Crystal	Symmetry	System	Theory	Result
Nb4RhPt3	C2/m	(001) surface, ending in Nb over Pt, Nb and Rh	DFT-r2SCAN	work function 3.55 eV
Sc4AsS2	Cmcm	-	MACE-MPA-0 (machine-learned potential)	shear modulus (VRH average) 47.04 GPa; Young's modulus (Voigt–Reuss–Hill average) 121.7 GPa; Poisson's ratio (Voigt–Reuss–Hill average) 0.294; vL (polycrystal) 6.412 km/s; vt (polycrystal) 3.463 km/s; Debye temperature from elastic wave velocities 429.1 K
monoclinic NiInTiSe3	P21/m, No. 11	-	DFT-r2SCAN	Ni 3d partial density of states at the Fermi level per eV per Ni atom 1.15; In 5s partial density of states at the Fermi level per eV per In atom 0.13; In 5p partial density of states at the Fermi level per eV per In atom 0.050; Ti 3d partial density of states at the Fermi level per eV per Ti atom 0.49; Se 4p partial density of states at the Fermi level per eV per Se atom 0.26
monoclinic CrV3P4	Pm, No. 6	(001) in-plane biaxial strain of -1%	DFT-r2SCAN	theoretical VBM–CBM gap 0.00 eV